First-principles data

| compound | symmetry | method | remark | result |
|---|---|---|---|---|
| NaO4Cl | I-42m | PBEsol | - | unit cell volume 159.7 Å³; number of atoms in the cell 12 |
| BeHF | #24 | LDA | doubtful: it relaxed to a cell whose proportions differ from the given one's by over 8% | unit cell volume 112.5 Å³; number of formula units Z 4 |
| zinc(II) oxide | #71 | HSE06 | - | unit cell volume (Z = 16) 444.5 Å³ |
| TiTaNiAu | #99 | r2SCAN-L | - | unit cell volume (Z = 1) 62.51 Å³ |
| SnPb$_5$SeTe$_5$ | #6 | r2SCAN | - | unit cell volume (Z = 1) 404.8 Å³ |
| Sb$_2$(NH$_3$)NH$_3$Cl$_{10}$ | #1 | r2SCAN+D4 | - | unit cell volume (20 atoms) 418.0 Å³; volume per atom 20.90 Å³ |
| La$_2$Pt$_2$NiPd$_7$ | #12 | MACE-MPA-0 (machine-learned potential) | - | unit cell volume (24 atoms) 446.9 Å³ |
| GeSi3 | P-4m2 | r2SCAN | - | unit cell volume 82.84 Å³; number of formula units Z 1; volume per atom 20.71 Å³ |
| KHBr$_2$ | #140 | LAK | - | unit cell volume 430.8 Å³; number of atoms in the cell 16 |
| La2AlLuO6 | Pm | PBEsol | - | unit cell volume (Z = 1) 162.5 Å³ |
| AuVS$_2$ | #166 | LDA | - | unit cell volume (hexagonal axes) 189.7 Å³; number of formula units Z 3 |
| barium zincate | #63 | HSE06 | - | unit cell volume (16 atoms) 248.2 Å³; volume per atom 15.51 Å³ |
| magnesium tin nitride | #160 | r2SCAN | - | unit cell volume (hexagonal axes, Z = 3) 168.8 Å³ |
| HfMo$_2$N$_3$ | #187 | PET-MAD-S 1.6 (machine-learned potential) | - | unit cell volume (Z = 2) 127.6 Å³ |
| PdAu | #166 | revPBE | - | unit cell volume (hexagonal axes) 102.0 Å³; number of formula units Z 3 |
| AsP$_3$ | #146 | PBEsol | - | unit cell volume (hexagonal axes, 12 atoms) 232.7 Å³ |